First-principles data

When K6Si2O7 in P21/c (+2.4% uniaxial strain along [010], other dimensions held) is calculated with DFT-LDA, the calculated band gap is 3.38 eV.

We ran r2SCAN meta-GGA on RaAc3 in Pm-3m and found that its density is 7.56 g/cm³, its energy above competing phases is 144 meV/atom, its cohesive energy is 2.88 eV/atom and its states at Fermi level is 1.86 per eV per atom.

We ran HSE06 hybrid DFT on CsLi2BaCl5 in P4/mmm and found that its calculated band gap is 6.35 eV.

When Zr2Ru3Si in R-3m is calculated with r2SCAN meta-GGA, the net magnetic moment is 0.00 μB/atom.